{"formula": "Mg4Ga3", "sg": "P63/m", "xc": "r²SCAN", "energy above the hull (EAH) [meV per atom]": 99, "atomization energy per atom [eV/atom]": 2.26, "density of states at the Fermi level [per eV per atom]": 0.37, "bare linear specific-heat coefficient γ_b [mJ/(mol K²)]": 6.02, "ρ_calc [g/cc]": 3.74}